crystal; symmetry; functional; remark; result
Tb3Fe5O12; Ia-3d; RPBE; 4f moments left out; net moment 5.0 μB per formula unit
IrH7F12; C2/m; r2SCAN+rVV10; -; net magnetic moment per formula unit 0.00 μB
NiFe5In6O18; P-62m; r2SCAN+U+rVV10; the magnetic order is undecided; total magnetic moment 6.0 μB per formula unit
K2PtAg3; P63/mmc; r2SCAN+rVV10; -; magnetic moment 0.00 μB per formula unit
NaCrSi2O6; C2/c; PBE0; -; net magnetic moment 3.0 μB/formula unit
Cu5Ga3S7; Cm; r²SCAN; -; magnetic moment 0.00 μB per formula unit
PN4H8I; P4/nbm; r2SCAN+D4; -; total spin moment 0.00 μB/formula unit
EuMnO3; Pnma; BEEF-vdW; -; net magnetic moment per formula unit 3.06 μB
Li4PdPt3H4; P4/mmm; vdW-DF-cx; -; total magnetic moment 0.00 μB/formula unit
MgAu2SnO4; Pnnm; HSE; -; magnetic moment per formula unit 0.00 μB
VCrB4; Pmmm; GGA-PBEsol; another spin order may be lower; net moment 0.77 μB/formula unit
Zr3MoCo8; R3m; r²SCAN; -; magnetic moment 11.56 μB/formula unit
Mn2Ru5RhGa4; Cm; TASK; not the ground state; total spin moment per formula unit 5.95 μB
Fe2Al; P-3m1; GAM; -; net magnetic moment 5.03 μB/formula unit
NbMn3Al8; Pmmm; r²SCAN; -; magnetic moment 0.00 μB per formula unit
Ni3ZnAlSi5; P3m1; r²SCAN; -; magnetic moment per formula unit 0.00 μB